First-principles data

According to r²SCAN, Mg4GeSe3S2 (space group #8) has a unit cell volume of 397.2 Å³ and a number of formula units Z of 2. According to HSE, SrPt3Ga2 (space group #191) has a volume of the unit cell (Z = 1) of 110.5 Å³.